First-principles data

triclinic C2H14F2Fe2N2O10S2 (space group P-1) by r2SCAN+U+rVV10 -> total spin moment 0.00 μB per formula unit
tetragonal CeB4 (space group P4/mbm) by HSE06 hybrid DFT -> total spin moment 0.97 μB per formula unit
YNi4Ge (space group Cccm) by r2SCAN meta-GGA -> total spin moment 0.00 μB per formula unit
Nd3SbO7 (space group Cmcm) by r2SCAN meta-GGA (remark: 4f moments left out) -> total spin moment 0.00 μB per formula unit
triclinic Ni2Mn3Fe(PO4)6 (space group P1) by r2SCAN+U -> total spin moment 1.00 μB per formula unit
cubic Mo4SiO8 (space group F-43m) by r2SCAN meta-GGA -> total spin moment 0.00 μB per formula unit
trigonal Eu2ZnH6 (space group P-3m1) by WC (remark: another spin order may be lower) -> total spin moment 13.93 μB per formula unit
HfMnSn2 (space group Pnnm) by r2SCAN meta-GGA -> total spin moment 3.46 μB per formula unit
orthorhombic La4SiO2 (space group Cmcm) by r2SCAN+rVV10 (remark: the magnetic order is undecided) -> total spin moment 0.8 μB per formula unit
Zr8V3CrIr4 (space group Pm-3m) by r2SCAN meta-GGA (remark: another spin order may be lower) -> total spin moment 6.72 μB per formula unit
rhombohedral Lu16Bi15IrO48 (space group R3) by r2SCAN meta-GGA -> total spin moment 0.00 μB per formula unit
trigonal BaGeTeO6 (space group P312) by r2SCAN meta-GGA -> total spin moment 0.00 μB per formula unit